DFT results

1. Cs2Hg3I8 (No. 8): r²SCAN0 unit cell volume (26 atoms) 1248 Å³
2. AgTi2(PO4)3 (R-3c): r2SCAN meta-GGA cell volume (hexagonal axes, Z = 6) 1393 Å³
3. SnPt2S2Se4 (No. 156): rev-vdW-DF2 unit-cell volume 194.1 Å³, number of atoms in the cell 9
4. InAl5P4As2 (P3m1): PET-MAD-S 1.6 (machine-learned potential) conventional cell volume (Z = 1) 265.5 Å³
5. ScZn3CrO6 (R3m): PBE+U unit-cell volume (hexagonal axes, Z = 3) 398.0 Å³, volume per atom 12.06 Å³
6. LuRh6SbAs3 (No. 187): DFT (PBEsol) conventional cell volume (11 atoms) 173.9 Å³
7. ReSSe (No. 164): vdW-DF-cx cell volume 109.1 Å³, number of atoms in the cell 6
8. AgCoF3 (No. 15): r²SCAN+U conventional cell volume (Z = 4) 250.4 Å³
9. SiSn (P63/mmc): GFN1-xTB (tight binding) cell volume (4 atoms) 76.01 Å³, volume per atom 19.00 Å³
10. ordered Hf0.75Ti0.25 (No. 44): PET-MAD-S 1.6 (machine-learned potential) conventional cell volume 170.8 Å³, number of atoms in the cell 8, volume per atom 21.35 Å³
11. HfZrMn2Rh2Ge2 (P-4m2): r2SCAN meta-GGA volume of the conventional unit cell 116.2 Å³, number of formula units Z 1, volume per atom 14.53 Å³
12. AlPS4 (No. 112): PET-MAD-S 1.6+D3(BJ) (machine-learned potential) unit-cell volume 290.1 Å³, number of atoms in the cell 12